Simulation summary

crystal, space group, method, remark, B/G ratio, P-wave velocity V_P [km s⁻¹], shear wave velocity [km s⁻¹], mean sound speed [km s⁻¹], Debye temperature (Θ_D) [K], minimum lattice thermal conductivity [W/m-K], measured
orthorhombic Sb2Se3, -, r2SCAN+rVV10, -, 1.89, 2.81, 1.57, 1.74, 171, 0.36, Debye temperature = 240 K (80 K)
Zn3Zr5, "P4/mmm, #123", r2SCAN, "metallic, and in good metals electrons carry most of the heat", 2.44, 4.90, 2.53, 2.83, 311, 0.75, -
Pd4LaSr, "F-43m, #216", r2SCAN, "metallic, and in good metals electrons carry most of the heat", 3.29, 3.99, 1.85, 2.09, 229, 0.58, -
In2MnZnF6, "Fm-3m, #225", r2SCAN+U, -, 3.60, 4.54, 2.04, 2.30, 281, 0.80, -
Ir2NiSr3O9, "P-3m1, #164", r2SCAN+U, "metallic, and in good metals electrons carry most of the heat", 2.14, 5.96, 3.20, 3.57, 461, 1.3, -
K3BS3O12, "Ibca, #73", r2SCAN, -, 2.28, 4.32, 2.27, 2.54, 307, 0.81, -
GaBa3S4Br, "Pnma, #62", r2SCAN+rVV10, -, 2.00, 4.06, 2.22, 2.48, 243, 0.51, -
Ga4La3Ge2, "C2/m, #12", r2SCAN, "metallic, and in good metals electrons carry most of the heat", 1.26, 4.70, 2.92, 3.22, 334, 0.71, -
Ba3Ga3NbSi2O14, P321, r2SCAN, -, 2.07, 5.70, 3.09, 3.45, 423, 1.1, -
AuRuY4, "C2/c, #15", r2SCAN, "metallic, and in good metals electrons carry most of the heat", 2.43, 3.66, 1.88, 2.11, 212, 0.47, -
ZrSc5C4, "C2/m, #12", r2SCAN, "metallic, and in good metals electrons carry most of the heat", 1.37, 7.78, 4.73, 5.22, 621, 1.5, -
V12MnGe3, Pmmm, r2SCAN, "metallic, and in good metals electrons carry most of the heat", 1.94, 6.59, 3.64, 4.06, 512, 1.4, -
Ba(OH)I·4H2O, "P-1, #2", r2SCAN+rVV10, -, 3.10, 3.63, 1.72, 1.94, 252, 0.75, -
Ti5TaPt2, P-4m2, r2SCAN, "metallic, and in good metals electrons carry most of the heat", 2.16, 5.14, 2.75, 3.07, 362, 0.93, -
CaSr2Ba3O6, "C2/m, #12", r2SCAN, -, 1.81, 5.22, 2.95, 3.28, 369, 0.88, -
quadruple perovskite Cr4Cu3CaO12, -, r2SCAN+U, "metallic, and in good metals electrons carry most of the heat", 1.92, 8.30, 4.61, 5.13, 722, 2.2, -